## KV4(P4O13)(PO4)(P2O7) (P-1)
r2SCAN+U results
cell volume V: 884.9 Å³
number of atoms in the cell: 72

## AlNb2Mo3 (Cmmm, No. 65)
PBEsol results
unit-cell volume: 190.7 Å³
number of formula units Z: 2

## NaMgAu2In2 (P-3m1, No. 164)
OFR2 results
cell volume (6 atoms): 121.8 Å³

## TiNbC2 (P4/mmm)
PBEsol results
unit-cell volume: 42.00 Å³
number of atoms in the cell: 4

## ZnSbAsO (P4/nmm, No. 129)
r2SCAN results
conventional cell volume: 136.3 Å³
number of formula units Z: 2
volume per atom: 17.03 Å³

## BaCu4P2 (R-3m, No. 166)
r2SCAN results
unit-cell volume (hexagonal axes): 348.7 Å³
number of formula units Z: 3

## BaCaCu2Ga2 (P-3m1, No. 164)
r2SCAN results
unit cell volume: 138.7 Å³
number of formula units Z: 1
volume per atom: 23.11 Å³

## AlZr (P-6m2)
PET-MAD-S 1.6 (machine-learned potential) results
volume of the conventional unit cell: 38.42 Å³
number of formula units Z: 1

## FeCoPt (Imm2, No. 44)
SevenNet-l3i5 (machine-learned potential) results
remark: doubtful: it relaxed to a cell whose proportions differ from the given one's by over 8%
volume of the unit cell (Z = 2): 76.89 Å³

## InAl2As2P (Cm, No. 8)
PBEsol results
unit cell volume: 283.8 Å³
number of formula units Z: 2

## K10Na9Cl19 (C2/m)
r2SCAN+rVV10 results
unit cell volume: 2009 Å³
number of atoms in the cell: 76

## InAl2P3 (P3m1, No. 156)
LAK results
volume of the unit cell: 135.9 Å³
number of atoms in the cell: 6
volume per atom: 22.64 Å³